Computed values

formula  symmetry  theory  remark  result
Sc4Ga5Al  P4/m  r²SCAN  metallic, and in good metals electrons carry most of the heat  ratio of bulk modulus to shear modulus 1.50; longitudinal wave speed cL 5.83 km s⁻¹; transverse sound velocity 3.47 km s⁻¹; average sound velocity 3.84 km s⁻¹; TD 432 K; κ_min 1.0 W/m·K
SiC(111)B [F-43m] deposited on cubic BP(111)A, lattice match 3  -  r²SCAN+rVV10  -  work of interfacial separation 5.77 J m-2; d_min (film–substrate) 1.70 Å; interface dipole (ID) -0.288 eV
V2CdBaO7  Pnma, orthorhombic  r²SCAN  -  energy above the ground-state hull 2 meV/atom; cohesive energy per atom 5.55 eV per atom; ρ 4.72 g/cc
Ru8ScY3  R3m, rhombohedral  r²SCAN  -  magnetisation μ0M 0.080 T; spin polarization at the Fermi level -38 %